Crystal & Space group & Method & Result \\
\hline
Rb$_{4}$AmO$_{4}$ & C2/m, monoclinic & r2SCAN & Am 6d partial density of states at the Fermi level per eV per Am atom 0.001; Am 5f partial density of states at the Fermi level per eV per Am atom 0.13; O 2p partial density of states at the Fermi level per eV per O atom 0.029 \\
Ag$_{5}$Te$_{2}$Se$_{2}$ & C2/m, monoclinic & r2SCAN+rVV10 & Ag 4d partial density of states at the Fermi level per eV per Ag atom 0.11; Te 5s partial density of states at the Fermi level per eV per Te atom 0.013; Te 5p partial density of states at the Fermi level per eV per Te atom 0.62; Se 4p partial density of states at the Fermi level per eV per Se atom 0.45 \\
MnAu$_{3}$ & Pmmn, orthorhombic & r2SCAN & Mn 3d partial density of states at the Fermi level per eV per Mn atom 0.33; Au 5d partial density of states at the Fermi level per eV per Au atom 0.079 \\
TaW3 & Cm & r2SCAN & Ta 5d partial density of states at the Fermi level per eV per Ta atom 0.26; W 5d partial density of states at the Fermi level per eV per W atom 0.25 \\
La$_{6}$BiP$_{2}$Te$_{3}$ & C2/m, monoclinic & r2SCAN+rVV10 & La 5d partial density of states at the Fermi level per eV per La atom 0.59; La 4f partial density of states at the Fermi level per eV per La atom 0.079; Bi 6s partial density of states at the Fermi level per eV per Bi atom 0.002; Bi 6p partial density of states at the Fermi level per eV per Bi atom 0.091; P 3p partial density of states at the Fermi level per eV per P atom 0.038; Te 5s partial density of states at the Fermi level per eV per Te atom 0.002 \\
Fe$_{6}$GaSi & P4/mmm, tetragonal & r2SCAN & Fe 3d partial density of states at the Fermi level per eV per Fe atom 0.62; Ga 4s partial density of states at the Fermi level per eV per Ga atom 0.037; Ga 4p partial density of states at the Fermi level per eV per Ga atom 0.22; Si 3p partial density of states at the Fermi level per eV per Si atom 0.27 \\
ZrNbTc$_{2}$ & P4/mmm, tetragonal & r2SCAN & Zr 4d partial density of states at the Fermi level per eV per Zr atom 0.30; Nb 4d partial density of states at the Fermi level per eV per Nb atom 0.25; Tc 4d partial density of states at the Fermi level per eV per Tc atom 0.90 \\
KCoTaS$_{3}$ & P2$_{1}$/m, monoclinic & r2SCAN & Co 3d partial density of states at the Fermi level per eV per Co atom 0.36; Ta 5d partial density of states at the Fermi level per eV per Ta atom 0.44; S 3p partial density of states at the Fermi level per eV per S atom 0.040 \\
Co6Ge6Tm & P6/mmm, no. 191 & r2SCAN & Tm 5d partial density of states at the Fermi level per eV per Tm atom 0.16; Co 3d partial density of states at the Fermi level per eV per Co atom 0.36; Ge 4s partial density of states at the Fermi level per eV per Ge atom 0.009; Ge 4p partial density of states at the Fermi level per eV per Ge atom 0.095 \\
Ba$_{3}$Rh$_{2}$ & R$\bar{3}$, rhombohedral & r2SCAN & Ba 5d partial density of states at the Fermi level per eV per Ba atom 0.32; Rh 4d partial density of states at the Fermi level per eV per Rh atom 0.39 \\
YCu$_{2}$Zn & Pnma, orthorhombic & r2SCAN & Y 4d partial density of states at the Fermi level per eV per Y atom 0.88; Cu 3d partial density of states at the Fermi level per eV per Cu atom 0.089; Zn 3d partial density of states at the Fermi level per eV per Zn atom 0.009 \\